DFT results

formula, space group, system, theory, remark, result
Sc0.5Dy0.5AlO3, Pnma, random alloy, r2SCAN, -, alloy formation energy relative to the end members 18.9 meV/atom; symmetric Margules parameter W 0.378 eV per shared site; theoretical density 6.09 g/cm3; departure of the cell volume from Vegard's law (positive if larger) 0.5 %
CuBS0.5Se1.5, I-42d, random-alloy phase, r2SCAN, -, alloy formation energy relative to the end members 9.6 meV/atom; symmetric Margules parameter W 0.103 eV per shared site; theoretical density 5.37 g/cm3; departure of the cell volume from Vegard's law (positive if larger) 0.0 %
SrZr0.5Ru0.5O3, Pnma, random-alloy phase, r2SCAN, -, alloy formation energy relative to the end members 4.4 meV/atom; symmetric Margules parameter W 0.089 eV per shared site; net magnetic spin moment μ_spin 0.20 Bohr magnetons per atom; theoretical density 5.92 g/cm3; departure of the cell volume from Vegard's law (positive if larger) 0.0 %
Nb0.25Hf0.75B2, P6/mmm, random alloy, r2SCAN, -, alloy formation energy relative to the end members -1.1 meV/atom; symmetric Margules parameter W -0.017 eV per shared site; theoretical density 10.19 g/cm3; departure of the cell volume from Vegard's law (positive if larger) -0.1 %
Sc0.5Mg0.5Pd3, Pm-3m, random-alloy phase, r2SCAN, -, alloy formation energy relative to the end members -1.2 meV/atom; symmetric Margules parameter W -0.020 eV per shared site; theoretical density 9.51 g/cm3; departure of the cell volume from Vegard's law (positive if larger) 0.1 %
Sb0.75Bi0.25Te, P-3m1, random-alloy phase, r2SCAN+rVV10, -, alloy formation energy relative to the end members 0.7 meV/atom; symmetric Margules parameter W 0.008 eV per shared site; theoretical density 6.80 g/cm3; departure of the cell volume from Vegard's law (positive if larger) 0.2 %
Bi0.733As1.267Te3, R-3m, random-alloy phase, r2SCAN+rVV10, -, alloy formation energy relative to the end members 14.2 meV/atom; symmetric Margules parameter W 0.153 eV per shared site; theoretical density 6.66 g/cm3; departure of the cell volume from Vegard's law (positive if larger) 2.5 %
Ti2.5Mn2.5Ge3, P63/mcm, random alloy, r2SCAN, -, alloy formation energy relative to the end members 13.2 meV/atom; symmetric Margules parameter W 0.084 eV per shared site; net magnetic spin moment μ_spin 0.98 Bohr magnetons per atom; theoretical density 6.42 g/cm3; departure of the cell volume from Vegard's law (positive if larger) 2.5 %
Ga1.875Sc0.125O3, C2/m, random-alloy phase, r2SCAN, -, alloy formation energy relative to the end members 14.7 meV/atom; symmetric Margules parameter W 0.628 eV per shared site; theoretical density 5.76 g/cm3; departure of the cell volume from Vegard's law (positive if larger) 0.3 %
La2NiPt0.5Mn0.5O6, P2_1/c, random-alloy phase, r2SCAN+U, -, alloy formation energy relative to the end members 5.4 meV/atom; symmetric Margules parameter W 0.215 eV per shared site; net magnetic spin moment μ_spin 0.35 Bohr magnetons per atom; theoretical density 7.65 g/cm3; departure of the cell volume from Vegard's law (positive if larger) 0.2 %
Ti0.75Zr0.25B2, P6/mmm, random-alloy phase, r2SCAN, -, alloy formation energy relative to the end members 35.2 meV/atom; symmetric Margules parameter W 0.563 eV per shared site; theoretical density 4.94 g/cm3; departure of the cell volume from Vegard's law (positive if larger) 0.7 %
Ni2Si0.125Ge0.875O4, Fd-3m, random-alloy phase, r2SCAN+U, -, alloy formation energy relative to the end members 0.8 meV/atom; symmetric Margules parameter W 0.053 eV per shared site; net magnetic spin moment μ_spin 0.00 Bohr magnetons per atom; theoretical density 5.95 g/cm3; departure of the cell volume from Vegard's law (positive if larger) 0.0 %
Lu0.25Gd0.75TaO4, P2/c, random-alloy phase, r2SCAN, -, alloy formation energy relative to the end members 2.4 meV/atom; symmetric Margules parameter W 0.075 eV per shared site; net magnetic spin moment μ_spin 0.00 Bohr magnetons per atom; theoretical density 9.05 g/cm3; departure of the cell volume from Vegard's law (positive if larger) 0.0 %
Pb0.233Sc0.767Se, Imm2, random-alloy phase, r2SCAN+rVV10, "The cell didn't keep the structure that is given, since its atoms moved up to 3.8 Å from their sites and it was strained by 18%, so its values are those of a distorted form", alloy formation energy relative to the end members 4.7 meV/atom; symmetric Margules parameter W 0.052 eV per shared site; theoretical density 5.48 g/cm3; departure of the cell volume from Vegard's law (positive if larger) 18.7 %
B0.923Ga0.077P, F-43m, random-alloy phase, r2SCAN, -, alloy formation energy relative to the end members 67.0 meV/atom; symmetric Margules parameter W 1.888 eV per shared site; theoretical density 3.14 g/cm3; departure of the cell volume from Vegard's law (positive if larger) 0.1 %
La3Ir0.625Nb0.375O7, Cmcm, random-alloy phase, r2SCAN, -, alloy formation energy relative to the end members -0.6 meV/atom; symmetric Margules parameter W -0.030 eV per shared site; theoretical density 7.00 g/cm3; departure of the cell volume from Vegard's law (positive if larger) 0.5 %
Pb0.756Cd0.244S, Fm-3m, random alloy, r2SCAN+rVV10, -, alloy formation energy relative to the end members 19.5 meV/atom; symmetric Margules parameter W 0.212 eV per shared site; theoretical density 7.26 g/cm3; departure of the cell volume from Vegard's law (positive if larger) 0.5 %